* TiMoAs (P-62m): DFT (r2SCAN) ε″ (interband, 0.5 eV) 29, ε″ (interband, 0.75 eV) 27, ε″ (interband, 1 eV) 25, ε″ (interband, 1.25 eV) 27, ε″ (interband, 1.5 eV) 28, ε″ (interband, 2 eV) 35